DFT results

NiFeIrO6 (P-31c) by r2SCAN+U → total magnetic moment 4.93 μB/formula unit
MnFe2Ni (R-3m) by HSE03 (remark: another spin order may be lower) → magnetic moment per formula unit 10.88 μB